First-principles data

r²SCAN gives Al4Zr3C6 in R-3m, no. 166 an energy above the hull (EAH) of 33 meV atom⁻¹, a cohesive energy per atom of 6.52 eV atom⁻¹, a density of states at the Fermi energy of 0.15 per eV per atom, an unrenormalized Sommerfeld coefficient γ_0 of 4.5 mJ/(mol K²) and a D_calc of 4.76 g/cm^3.

r²SCAN gives MoNi2Pd in P4/mmm an energy above the hull (EAH) of 85 meV atom⁻¹, a cohesive energy per atom of 4.74 eV atom⁻¹, a density of states at the Fermi energy of 0.94 per eV per atom, an unrenormalized Sommerfeld coefficient γ_0 of 8.88 mJ/(mol K²) and a D_calc of 10.36 g/cm^3.

r²SCAN predicts that ReDy2B6 in Pbam, no. 55 (remark: 4f levels left out) has an energy above the hull (EAH) of 0.0 meV atom⁻¹, a density of states at the Fermi energy of 0.18 per eV per atom, an unrenormalized Sommerfeld coefficient γ_0 of 3.87 mJ/(mol K²), a D_calc of 9.85 g/cm^3 and a formation energy E_f calculated with spin–orbit coupling (SOC) of -0.693 eV atom⁻¹.

r²SCAN predicts that GaAuSc2 in P4/mmm, no. 123 has an energy above the hull (EAH) of 28 meV atom⁻¹, a cohesive energy per atom of 4.32 eV atom⁻¹, a density of states at the Fermi energy of 0.66 per eV per atom, an unrenormalized Sommerfeld coefficient γ_0 of 6.20 mJ/(mol K²), a D_calc of 7.72 g/cm^3 and a formation energy E_f calculated with spin–orbit coupling (SOC) of -0.760 eV atom⁻¹.

r²SCAN predicts that Mg2Ir5ZnSi2 in P4/mbm has an energy above the hull (EAH) of 39 meV atom⁻¹, a cohesive energy per atom of 5.53 eV atom⁻¹, a density of states at the Fermi energy of 0.27 per eV per atom, an unrenormalized Sommerfeld coefficient γ_0 of 6.3 mJ/(mol K²), a D_calc of 12.81 g/cm^3 and a formation energy E_f calculated with spin–orbit coupling (SOC) of -0.519 eV atom⁻¹.

r²SCAN predicts that TiCo3Al2 in Cmmm has an energy above the hull (EAH) of 45 meV atom⁻¹, a cohesive energy per atom of 4.88 eV atom⁻¹, a density of states at the Fermi energy of 0.27 per eV per atom, an unrenormalized Sommerfeld coefficient γ_0 of 3.84 mJ/(mol K²) and a D_calc of 6.40 g/cm^3.

r²SCAN gives Zr2Pd9Ga in P4/mmm an energy above the hull (EAH) of 0.0 meV atom⁻¹, a cohesive energy per atom of 5.00 eV atom⁻¹, a density of states at the Fermi energy of 0.20 per eV per atom, an unrenormalized Sommerfeld coefficient γ_0 of 5.8 mJ/(mol K²) and a D_calc of 10.76 g/cm^3.

r²SCAN predicts that Pa3Eu4O12 in P1, no. 1 has an energy above the hull (EAH) of 0.0 meV atom⁻¹, a cohesive energy per atom of 6.97 eV atom⁻¹, a density of states at the Fermi energy of 0.77 per eV per atom, an unrenormalized Sommerfeld coefficient γ_0 of 34.4 mJ/(mol K²), a D_calc of 8.42 g/cm^3 and a formation energy E_f calculated with spin–orbit coupling (SOC) of -3.727 eV atom⁻¹.